Task: estimate the LDA result for monoclinic Lu2Ge2O7 (lutetium digermanate) [C2/m, #12].
Answer: magnetic moment 0.00 μB/formula unit

Task: estimate the r²SCAN+U result for Ni5(SeO3)4Br2 [P-1].
Answer: total magnetic moment per formula unit 0.00 μB

Q: What does r2SCAN give for Rh5Al3 [Cmmm]?
A: The total magnetic moment is 0.00 μB per formula unit.

Task: estimate the r2SCAN result for orthorhombic Sc3Si2S [Pmmn, #59].
Answer: magnetic moment 0.00 μB/formula unit

Q: What does LDA give for rhombohedral CuCdGe2O6 [R3, #146] (remark: doubtful: the run may have ended in a false, metastable or unconverged electronic or spin state)?
A: The magnetic moment per formula unit is 0.00 μB.

Q: What does r²SCAN+U give for MnIn(BO3)2 [P-1]?
A: The total spin moment is 0.00 μB/formula unit.

Q: What does PBEsol give for FeCoPt [I4mm]?
A: The total magnetic moment is 4.68 μB/formula unit.

Q: What does r2SCAN give for tetragonal FeTa2Ga2 [P4/mbm, #127] (remark: another spin order may be lower)?
A: The net moment per formula unit is 2.25 μB.

Task: estimate the r2SCAN result for orthorhombic Mn2P (dimanganese phosphide) [Cmcm, #63].
Answer: total magnetic moment 0.00 μB per formula unit

Q: What does HSE06 give for rhombohedral OsTlCl6 [R-3m, #166]?
A: The net moment per formula unit is 0.00 μB.

Task: estimate the r2SCAN result for trigonal Au2Al3Bi [P-3m1, #164].
Answer: net moment 0.00 μB/formula unit

Task: estimate the r2SCAN result for rhombohedral Mg4Rh5In [R-3m, #166].
Answer: net magnetic moment 0.00 μB/formula unit

Task: estimate the r2SCAN result for rhombohedral MnFeCo3Ni3 [R-3m, #166] (remark: another spin order may be lower).
Answer: magnetic moment 13.25 μB/formula unit

Q: What does r²SCAN+D4 give for 2H-tungsten sulfide selenide [P63mc, #186]?
A: The net magnetic moment is 0.00 μB/formula unit.

Task: estimate the LDA result for tetragonal NbTiO4 [I-4m2, #119] (remark: doubtful: the smearing may have much effect on the result).
Answer: total spin moment 0.16 μB/formula unit

Q: What does GAM give for rhombohedral CoPd [R-3m, #166]?
A: The total spin moment per formula unit is 2.13 μB.

Task: estimate the HSE06 result for CaNbO4 [P21/c].
Answer: net moment per formula unit 0.00 μB

Task: estimate the AM05 result for monoclinic Mn3FeP4 [Pm, #6] (remark: other calculations of this phase find no net moment).
Answer: magnetic moment 4.18 μB/formula unit

Q: What does revPBE+D3 give for B2 nickel titanium [Pm-3m, #221]?
A: The magnetic moment per formula unit is 0.00 μB.

Task: estimate the r2SCAN result for cubic Ti3MoN4 [Pm-3m, #221].
Answer: magnetic moment 0.00 μB per formula unit

Task: estimate the r2SCAN result for cubic ZrV [Pm-3m, #221].
Answer: magnetic moment 0.00 μB per formula unit

Q: What does r²SCAN+rVV10 give for GaSnTaS5 [P-3]?
A: The total magnetic moment is 0.00 μB/formula unit.

Task: estimate the r2SCAN result for Cr2Co5Ir [Amm2].
Answer: net moment per formula unit 2.31 μB

Q: What does HSE06+D3 give for brown phase BaNd2CuO5 (remark: 4f moments left out)?
A: The net magnetisation per formula unit is 1.00 μ_B.